Simulation summary

Task: estimate the DFT-HSE06 result for LiCuSe (P42/mmc).
Answer: total spin moment 0.00 μB/formula unit

Task: estimate the r²SCAN+D3(BJ) result for HfZrVSe6 (R3) (remark: another spin order may be lower).
Answer: total spin moment 1.17 μB/formula unit

Q: What does DFT-r2SCAN give for Ag3NiPd6Se8 (P1) (remark: the magnetic order is undecided)?
A: The total spin moment is 1.38 μB/formula unit.

Q: What does r²SCAN+rVV10 give for GdCl4 (C2/m)?
A: The total spin moment is 0.00 μB/formula unit.

Q: What does r²SCAN+rVV10 give for AgCdBeAlS4 (Pc)?
A: The total spin moment is 0.00 μB/formula unit.

Task: estimate the DFT-HSE06 result for Li3La3Te2O12 (Ia-3d).
Answer: total spin moment 0.00 μB/formula unit

Task: estimate the HSEsol result for FrTlLu2Se4 (P-6m2).
Answer: total spin moment 0.00 μB/formula unit

Q: What does DFT-r2SCAN give for Cs4CdO3 (C2/c)?
A: The total spin moment is 0.00 μB/formula unit.

Q: What does AM05+U give for americium(IV) oxide (P42/mnm) (remark: another spin order may be lower)?
A: The total spin moment is 5.00 μB/formula unit.

Q: What does DFT-r2SCAN give for Mn4SbTe3 (P63/mmc)?
A: The total spin moment is 0.00 μB/formula unit.

Task: estimate the r²SCAN+rVV10 result for LiMoOsIr (F-43m).
Answer: total spin moment 0.00 μB/formula unit

Q: What does r²SCAN+rVV10 give for KSrCu2Cl6 (P-1)?
A: The total spin moment is 1.0 μB/formula unit.

Task: estimate the vdW-DF-cx result for 1T''-niobium(IV) telluride.
Answer: total spin moment 0.00 μB/formula unit

Q: What does DFT (LDA) give for Sc3Zr5N8 (R-3m)?
A: The total spin moment is 0.00 μB/formula unit.

Q: What does DFT-r2SCAN give for Sc2Ru12P7 (P-6)?
A: The total spin moment is 0.00 μB/formula unit.

Task: estimate the DFT-r2SCAN result for Li2Be6GeN6 (P-31m).
Answer: total spin moment 0.00 μB/formula unit

Q: What does DFT-r2SCAN give for Fe2Mo3N6 (P6322)?
A: The total spin moment is 0.00 μB/formula unit.

Task: estimate the DFT-r2SCAN result for DyNiZn (P-62m) (remark: 4f moments left out).
Answer: total spin moment 0.00 μB/formula unit

Task: estimate the DFT-r2SCAN result for Cd3Se2S (Cc).
Answer: total spin moment 0.00 μB/formula unit

Task: estimate the DFT-r2SCAN result for P2SeS4 (C2).
Answer: total spin moment 0.00 μB/formula unit

Task: estimate the DFT-PBE result for thortveitite-type YDS.
Answer: total spin moment 0.00 μB/formula unit

Task: estimate the DFT (LDA) result for Ba2IrPdO6 (Fm-3m) (remark: not the ground state; doubtful: a missing or small moment may come from starting with too little spin, or none).
Answer: total spin moment 0.00 μB/formula unit

Q: What does DFT-r2SCAN give for Sc6TiV3Ag2 (I4mm) (remark: not the ground state; doubtful)?
A: The total spin moment is 7.71 μB/formula unit.

Q: What does DFT-r2SCAN give for LiZnPS4 (I-4)?
A: The total spin moment is 0.00 μB/formula unit.